Simulation summary

Li2CaHfF8 (lithium calcium hafnium fluoride) (space group I-4) by DFT (r2SCAN) → constant-volume specific heat (Cv, 298 K) 0.639 J g⁻¹ K⁻¹
SrHfO3 (space group Pnma), holes by HSE06 + SOC → S at carrier concentration 1e+18 cm⁻³ and T = 600 K 862 μV K⁻¹, S at carrier concentration 1e+19 cm⁻³ and T = 600 K 664 μV K⁻¹, S at carrier concentration 1e+20 cm⁻³ and T = 600 K 466 μV K⁻¹, S at carrier concentration 1e+21 cm⁻³ and T = 600 K 270 μV K⁻¹
BaMg5In2 intermetallic (space group Immm) by DFT (r2SCAN) → reflectance at 450 nm 67 %, reflectance at 550 nm 65 %, reflectance at 633 nm 63 %, reflectance at 650 nm 64 %
cubic Cs2NaAlF6 (space group Fm-3m) by DFT (r2SCAN) → lowest zone-center optical phonon frequency (negative if imaginary) 87.28 cm-1
Ti16Ru15Sb (titanium ruthenium antimonide) (space group R3m) by DFT (r2SCAN) → incompressibility 219 GPa
CaPd3Au2 intermetallic (space group P6/mmm) by DFT (r2SCAN) → stiffness matrix element C11 170 GPa, stiffness matrix element C12 85.4 GPa, stiffness matrix element C13 84.9 GPa, stiffness matrix element C33 253 GPa, stiffness matrix element C44 40.7 GPa
Mn6CN2 (space group P-31m) by hybrid DFT (HSE06) → near-Fermi-level density of states (DOS, window half-width ≈ 0.2 eV) 0.220 states/eV per atom, spin polarization near the Fermi level 87.81 %, maximum atom-resolved spin moment 4.058 μ_B
MoO2ICl (space group Cc) by r2SCAN+rVV10 → occupation n_4d per Mo atom 3.7, occupied Mo 4d band center relative to the valence band maximum -4.85 eV, occupation n_2p per O atom 4.6, occupied O 2p band center relative to the valence band maximum -4.37 eV, occupation n_5p per I atom 5.0, occupied I 5p band center relative to the valence band maximum -1.46 eV
o-HfO2 (space group Pca2_1) by hybrid DFT (HSE06) → computed band-gap energy 6.10 eV; vs observed: HfO2 (amorphous): band gap = 5.7 eV (electron energy loss spectroscopy)
NaFe3(CO3)4 (space group R32) by r2SCAN+U → average partial charge on sodium by Bader partitioning 0.90 e, average partial charge on iron by Bader partitioning 1.75 e, average partial charge on carbon by Bader partitioning 2.40 e, average partial charge on oxygen by Bader partitioning -1.31 e
Cd2ZnPuO6 (cadmium zinc plutonium oxide) (space group R3) by DFT (r2SCAN) → electron mass m* in the basal (ab) plane 24 m0
Pt3Se4Te2 (space group P3m1), uniaxial strain ε = +1.6% along [11-20] by r2SCAN+D3(BJ) → average volume per atom 21.9 Å³/atom
bilayer with GeS on top of BiOI by r2SCAN+rVV10 → adhesion energy 14.3 meV/Å², separation between the two sheets 3.49 Å, interface dipole energy 0.0890 eV
cyclododecasulfur (S), (112) face by r2SCAN+rVV10 → surface energy per unit area 0.14 J/m^2
CuPdAsS2 (space group Cmc21) by DFT (r2SCAN) → stiffness matrix element C44 31.0 GPa, stiffness matrix element C55 37.2 GPa, stiffness matrix element C66 43.8 GPa
Ag2BeSnSe4 (silver beryllium tin selenide) (space group I-4) by r2SCAN+rVV10 shifted to the HSE06 gap → ordinary refractive index at 589 nm 3.27, refractive index n_c at 589 nm 3.22
Li2SnS3 (lithium tin sulfide) (space group C2/c) by DFT (r2SCAN) (remark: the crystal is unstable) → energy to release solid elemental sulfur 0.68 eV per S atom
LaNiGe3 (lanthanum nickel germanide) (space group Cmmm) by DFT (r2SCAN) → computed band-gap energy 0.00 eV
BeAlB (beryllium aluminum boride) (space group F-43m) by HSE06 + SOC → S_undoped(300 K) 2 μV K⁻¹, S_undoped(600 K) 8 μV K⁻¹, S_undoped(900 K) 10 μV K⁻¹
NaSr3IrO6 (sodium strontium iridium oxide) (space group R-3c) by DFT (r2SCAN) → nearest-neighbour Ir–O distance 1.99 Å, nearest-neighbour Na–O distance 2.37 Å, nearest-neighbour Sr–O distance 2.53 Å
MnGaIrO6 (manganese gallium iridium oxide) (space group C2/c) by r2SCAN+U (remark: without LO-TO splitting) → highest Γ-point phonon frequency 687 cm-1
Rb4OsO4 (rubidium osmium oxide) (space group I4/m) by DFT (r2SCAN) → Θ_CW -18 K
CaV2O4 (calcium vanadium oxide) (space group P2_1/c), (010) face, terminated by O over O and Ca, from the bulk band edges by r2SCAN+U → surface electron affinity χ 3.09 eV
MoPd2Si3 (molybdenum palladium silicide) (space group Pmc2_1) by DFT (r2SCAN) → absorptive part ε_2 of the interband dielectric function averaged from 800 to 2500 nm 15
Y2InGaC2O2 (space group P3m1), 2 + 2 superlattice by DFT (r2SCAN) → average volume per atom 14.7 Å³/atom
Ti2TeS3 (space group Pm) by r2SCAN+rVV10 → monolayer thickness excluding van der Waals radii 3.26 Å, layer strain upon isolation from the bulk 0.0 %, stacking period per layer in the parent crystal 6.22 Å, minimum interlayer atom–atom distance 3.62 Å
Sc4AgGa2In intermetallic (space group R-3m), at p = 4 GPa by DFT (r2SCAN) → cell length a 4.762 Å, lattice constant c 23.45 Å, ρ 5.861 g/cc, mean nearest-neighbour distance 2.863 Å, shortest bond length from Sc to its first coordination sphere 2.841 Å, longest Sc–X distance (X = first-shell neighbor) 3.449 Å
PrYbSe3 (space group Cmcm), at 300 K by r2SCAN+rVV10 → lattice contribution to the thermal conductivity 2.2 W m⁻¹ K⁻¹, lattice thermal conductivity κ_pure of isotopically pure material 2.2 W m⁻¹ K⁻¹, lattice thermal conductivity κ_L for 100 nm grains 1.7 W m⁻¹ K⁻¹, phonon thermal diffusivity 1.4 mm²/s, isochoric volumetric heat capacity 1.52 MJ/(m³ K), heat-capacity-weighted anharmonic linewidth-to-frequency ratio in percent 1.4
La3Ti3O8Se2 (space group P21/m) by r2SCAN+U → stiffness matrix element C44 60.7 GPa, stiffness matrix element C55 48.7 GPa, stiffness matrix element C66 54.9 GPa, stiffness matrix element C15 -11.2 GPa, stiffness matrix element C25 -14.8 GPa, stiffness matrix element C35 -18.2 GPa
In2SnSe (indium tin selenide) (space group I-42d) by r2SCAN+rVV10 → principal component of the electric field gradient at the selenium site 3.27 ×10²¹ V/m², electric field gradient asymmetry η at the selenium nucleus 0.00
AlAu3 intermetallic (space group Pm-3m) by EAM (force field) → lowest zone-center optical phonon frequency (negative if imaginary) 75.16 cm-1
Ba3Pd4Sb4 (barium palladium antimonide) (space group Pmmm) by r2SCAN+rVV10 → Ba 5d partial density of states at the Fermi level per eV per Ba atom 0.26, Pd 4d partial density of states at the Fermi level per eV per Pd atom 0.17, Sb 5s partial density of states at the Fermi level per eV per Sb atom 0.021, Sb 5p partial density of states at the Fermi level per eV per Sb atom 0.40